intermetallic La₄Ag₂GaAl (space group R-3m) by r²SCAN -> absorption of a small sphere in water (400 to 700 nm) 19 μm²/μm³, absorption of a small sphere in water (700 to 1350 nm) 5.4 μm²/μm³
La2YScO (space group P4/mmm) by r2SCAN+rVV10 -> absorption of a small sphere in water (400 to 700 nm) 21 μm²/μm³, absorption of a small sphere in water (700 to 1350 nm) 5.4 μm²/μm³
intermetallic CuAg₂Zn (space group Imm2) by r²SCAN -> absorption of a small sphere in water (400 to 700 nm) 35 μm²/μm³, absorption of a small sphere in water (700 to 1350 nm) 0.89 μm²/μm³
PrAu2In4 (space group Pnma) by r²SCAN -> absorption of a small sphere in water (400 to 700 nm) 10 μm²/μm³, absorption of a small sphere in water (700 to 1350 nm) 3.7 μm²/μm³
intermetallic ScPd₆Au₅ (space group Immm) by r²SCAN -> absorption of a small sphere in water (400 to 700 nm) 15 μm²/μm³, absorption of a small sphere in water (700 to 1350 nm) 5.3 μm²/μm³
intermetallic Ti₃Pd₄Zn₂ (space group C2/m) by r²SCAN -> absorption of a small sphere in water (400 to 700 nm) 13 μm²/μm³, absorption of a small sphere in water (700 to 1350 nm) 4.0 μm²/μm³
La2 Ni1 Rh2 Sc1 Sn3 (space group Amm2) by r²SCAN -> absorption of a small sphere in water (400 to 700 nm) 13 μm²/μm³, absorption of a small sphere in water (700 to 1350 nm) 4.1 μm²/μm³
intermetallic MnFe (space group Pmmn) by r²SCAN -> absorption of a small sphere in water (400 to 700 nm) 11 μm²/μm³, absorption of a small sphere in water (700 to 1350 nm) 3.1 μm²/μm³